DFT results

Calculations on La2NiPdN (lanthanum nickel palladium nitride) (P4/mmm) with r²SCAN yield an E_form of -0.88 eV/atom. With r²SCAN, we obtain for Ta3Ni20B6 (tantalum nickel boride) (Fm-3m) a real part of the dielectric function at 633 nm of 0.71 and an Im(ε) at 633 nm of 31. With r2SCAN+rVV10, we obtain for C10H10Cl2HgN6O2 (P-1) a B/G ratio of 2.29, a v_l of 3.12 km/s, a shear wave velocity of 1.64 km/s, a mean sound speed of 1.83 km/s, a Debye temperature of 248 K and a minimum phonon thermal conductivity of 0.73 W/m·K. With r2SCAN+rVV10, we obtain for Ag1 Al2 I1 Te3 (Cm) an E_form of -0.48 eV/atom. With r²SCAN, we obtain for Y2Pt4CuAl3 intermetallic (P-4m2) a theoretical bandgap of 0.00 eV. Calculations on Hf4GaSnC2 (P-6m2) with r²SCAN yield an atomic volume of 16.8 Å3/atom. With GGA-PBEsol, we obtain for Mn2CoGa intermetallic (F-43m) ((111)-plane biaxial strain: +2.4%) (remark: doubtful) a lowest zone-center optical phonon frequency (negative if imaginary) of 200.9 cm-1. Calculations on C11H14N4O5 (P-1) with r2SCAN+rVV10 yield a closest H–O contact distance of 0.97 angstrom, a closest H–N contact distance of 1.03 angstrom, a closest C–H contact distance of 1.08 angstrom, a closest C–O contact distance of 1.23 angstrom, a first-neighbor distance r(C–C) of 1.36 angstrom and a closest C–N contact distance of 1.36 angstrom.